Simulation summary

| Crystal | Space group | Case | Theory | Remark | Result | experimental value |
|---|---|---|---|---|---|---|
| Nd<sub>2</sub>SiO<sub>4</sub>Se | Pbcm, #57 | - | r2SCAN meta-GGA | - | compression modulus 111 GPa | - |
| rhombohedral CsYBe₂Cl₈ | #148 | - | r2SCAN+rVV10 | - | electron DOS mass m<sub>de</sub> 9.3 mₑ; effective DOS N<sub>c</sub> (T = 300 K) 7.2e+20 cm⁻³; energy separation between the two lowest conduction bands 0.00 eV; hole effective mass 8.3 mₑ; density of states effective mass of holes 14 mₑ; effective valence band density of states (300 K) 1.3e+21 cm⁻³ | - |
| Pd<sub>3</sub>IrB<sub>2</sub> | Pm, #6 | - | r2SCAN meta-GGA | - | N(E<sub>F</sub>) including spin-orbit coupling 0.25 per eV per atom | - |
| stannite SnHgCu<sub>2</sub>Te<sub>4</sub> | - | H<sub>i</sub> defect | HSE06 hybrid DFT | - | charge-state transition level (+1/0) referenced to the VBM 0.39 eV; charge-state transition level (+1/0) under the CBM 0.00 eV | - |
| CaGeSe<sub>2</sub> | Pm, #6 | - | r2SCAN+rVV10 | - | compression modulus 43 GPa | - |
| Cu2ZnGeTe3S | Cm | Al on Ge's site | r2SCAN+rVV10 with HSE06 band edges | - | charge-state transition level (0/−1) referenced to the VBM 0.05 eV; charge-state transition level (0/−1) under the CBM 0.44 eV | - |
| SnNiCoZr | F-43m, #216 | - | r2SCAN meta-GGA | - | plasma frequency 1.87 eV; v<sub>F</sub>,rms 2.36 ×10⁵ m/s; ρ·λ 37.6 ×10⁻¹⁶ Ω m² | - |
| AuSr<sub>2</sub>Si<sub>2</sub> | C2/m, #12 | - | r2SCAN meta-GGA | - | mean ε2 over 800–2500 nm (interband only, no Drude term) 14 | - |
| Ru<sub>2</sub>V<sub>2</sub>Ti<sub>2</sub>ZrHf | P-4m2, #115 | - | DFT (PBEsol) | not the ground state | net magnetization 0.54 μ_B/atom | - |
| Zn<sub>3</sub>Se<sub>2</sub>S | Cmc2<sub>1</sub>, #36 | - | PET-MAD-S 1.6 (machine-learned potential) | - | energy relative to the composition-weighted average of ZnS and ZnSe in their P63mc forms 5.202 meV/atom | - |
| GaMnInBr<sub>6</sub> | P312, #149 | - | DFT-LDA | - | net magnetization 0.56 μ_B/atom | - |
| C4H10I3NZr | P-1 | - | HSE06 hybrid DFT | - | calculated minimum vertical gap between the valence and conduction bands 2.91 eV; calculated band gap with SOC 2.82 eV; calculated minimum vertical band gap in the presence of SOC 2.82 eV | - |
| C40 tungsten silicide | - | - | r2SCAN meta-GGA | - | high-frequency dielectric constant ε<sub>∞</sub> 26.1; ionic contribution to the dielectric constant 24.7; refractive index 5.11; birefringence Δn 0.090; R (below E<sub>g</sub>) 0.453; electronic dipole polarizability 8.53 Å³ per formula unit | WSi2 (C11b, I4/mmm): refractive index = 3.369 (single crystal, at 400 nm, along c, reflectivity and ellipsometry) |
| YbCsGeTe<sub>3</sub> | Cmcm, #63 | - | r2SCAN+rVV10 | - | current spin polarisation P 37 % | - |
| Y<sub>5</sub>La<sub>11</sub>O<sub>24</sub> | C2, #5 | - | r2SCAN meta-GGA | - | highest polar LO phonon frequency 560 1/cm | - |
| SnBa<sub>2</sub>Te<sub>5</sub> | Pnma, #62 | - | r2SCAN+rVV10 | - | DOS at E<sub>F</sub> 0.063 per eV per atom | - |
| corundum (aluminium oxide) | - | H<sub>i</sub>-Zr<sub>Al</sub> complex | PBE0 | - | association energy for Zr<sub>Al</sub><sup>+1</sup> + H<sub>i</sub><sup>+1</sup> ⇌ (Zr<sub>Al</sub>-H<sub>i</sub>)<sup>+2</sup> (positive means attraction) -0.24 eV; association energy for Zr<sub>Al</sub><sup>+1</sup> + H<sub>i</sub><sup>-1</sup> ⇌ (Zr<sub>Al</sub>-H<sub>i</sub>)<sup>0</sup> (positive means attraction) 2.22 eV; association energy for Zr<sub>Al</sub><sup>0</sup> + H<sub>i</sub><sup>-1</sup> ⇌ (Zr<sub>Al</sub>-H<sub>i</sub>)<sup>-1</sup> (positive means attraction) 1.37 eV; association energy for Zr<sub>Al</sub><sup>-1</sup> + H<sub>i</sub><sup>-1</sup> ⇌ (Zr<sub>Al</sub>-H<sub>i</sub>)<sup>-2</sup> (positive means attraction) 0.75 eV | - |
| Tl4TeCl2 | I-42d | - | HSE06 hybrid DFT | - | calculated minimum vertical gap between the valence and conduction bands 1.72 eV; calculated band gap with SOC 1.17 eV; calculated minimum vertical band gap in the presence of SOC 1.43 eV | - |
| Rb<sub>4</sub>PoSe | P4/mmm, #123 | - | r2SCAN shifted to the HSE06 gap+SOC | - | n(E ⊥ c) at 589 nm 2.11; RI at 589 nm (along c) 2.23 | - |
| Al3O3N | R-3m | Al on N's site | DD-RSH-CAM | - | charge-state transition level (+4/+2) referenced to the VBM 4.23 eV; charge-state transition level (+4/+2) under the CBM 3.08 eV; charge-state transition level (+2/+1) referenced to the VBM 5.04 eV; charge-state transition level (+2/+1) under the CBM 2.27 eV; charge-state transition level (+1/0) referenced to the VBM 5.35 eV; charge-state transition level (+1/0) under the CBM 1.96 eV | - |
| Sc2CH2 | P-3m1 | +1% biaxial strain in the (0001) plane | DFT (PBEsol) | - | mean atomic volume 10.6 Å3/atom | - |
| ZnMgSe<sub>2</sub> | Pmc2<sub>1</sub>, #26 | electrons in the conduction band | HSE06+SOC | - | maximum S²σ/τ at room temperature 1.7 ×10¹⁰ W/(m K² s); maximum S²σ/τ at 600 K 4.7 ×10¹⁰ W/(m K² s); maximum S²σ/τ at 900 K 8.4 ×10¹⁰ W/(m K² s) | - |
| Co2VS3 | P21/m | - | r2SCAN+rVV10 | - | monolayer strain on release from the crystal 0.0 %; basal spacing of the crystal 5.68 Å; shortest interlayer contact 3.48 Å | - |
| B<sub>2</sub>S<sub>3</sub> (diboron trisulfide) | I2<sub>1</sub>3, #199 | - | HSE06 hybrid DFT | - | calculated E<sub>g</sub> 2.04 eV | B2S3 (phase not stated): band gap = 3.7 eV |